ZrBr2Cl6 in C2/c; r2SCAN+rVV10; nearest neighbours (Zr–Cl): 2.33 Å; nearest neighbours (Br–Cl): 2.36 Å
trigonal BaMg₂Sb₂(0001) with a tetragonal InGaAs₂(100) [zincblende (110)] overlayer; r2SCAN+rVV10; work of separation: 0.757 J/m²; shortest distance across: 2.56 Å; interface dipole: 0.803 eV
AuCl in No. 141; r2SCAN + SOC; undoped Seebeck coefficient (900 K): -480 μV/K
C₄H₉NO₄Se in No. 7; rVV10; hole mass (harmonic mean over directions): 2.251 m_e
Rb₃SrCe₂S₆ in No. 12; r2SCAN+rVV10; formation energy: -2.06 eV per atom
VFeNiRu in No. 47; r²SCAN; mean Bader charge (V): 1.08 e; mean Bader charge (Fe): 0.18 e; mean Bader charge (Ni): -0.48 e; mean Bader charge (Ru): -0.78 e
Zn₈O₂(BO₃)₃(OH)₃ in No. 155; HSE06; calculated least direct gap: 4.56 eV; calculated band gap with spin-orbit coupling: 4.42 eV
Cd3ZnS4 in P-43m, Li on Zn's site, in the growth that favours it most; r2SCAN with HSE06 band edges; formation energy with Fermi level at valence band top (charge +1): 1.03 eV; formation energy with Fermi level at valence band top (charge 0): 1.24 eV; formation energy with Fermi level at valence band top (charge -1): 1.49 eV
CaBi2PtO6 in R3; r²SCAN; electronic permittivity: 6.20; ionic permittivity: 45.9; refractive index: 2.49; birefringence: 0.053; reflectance below the gap: 0.182; electronic polarisability: 21.5 Å³ per formula unit
Zr2CuAu in Pmma; r²SCAN; interband ε2 (0.5 eV): 14; interband ε2 (0.75 eV): 12; interband ε2 (1 eV): 22; interband ε2 (1.25 eV): 26; interband ε2 (1.5 eV): 24; interband ε2 (2 eV): 24
vertical MoₓW₁₋ₓSe₂ (x = 0.5)/PtSSe heterostructure of monolayers; r2SCAN+rVV10 with HSE06 band edges; electron barrier from the lower sheet into the upper: 0.189 eV
PbWTe₃ in No. 2; r2SCAN+rVV10; density: 8.62 g/cm³; energy above competing phases: 30 meV/atom; cohesive energy: 4.04 eV/atom; states at Fermi level: 0.11 per eV per atom
orthorhombic MoO₃(100) with a tetragonal CuAl₂(101) overlayer; r2SCAN+rVV10 (remark: this method failed a lab check: work of separation); work of separation: 2.11 J/m²
MoMn₃Pt₁₂ in No. 123; r²SCAN; formation energy: -0.46 eV per atom
Rb₃Cd₂MnCl₉ in No. 164; r2SCAN+U+rVV10; electron density of states mass: 0.32 m_e; effective density of conduction states at 300 K: 4.5e+18 per cm³; distance to the next conduction band of its spin: 1.44 eV; hole mass: 0.80 m_e; hole density of states mass: 1.7 m_e; effective density of valence states at 300 K: 5.4e+19 per cm³
Ta₄Rh₅Sb₅ in No. 82; r²SCAN; mean on site force constant (Ta): 233 N/m; mean on site force constant (Rh): 234 N/m; mean on site force constant (Sb): 188 N/m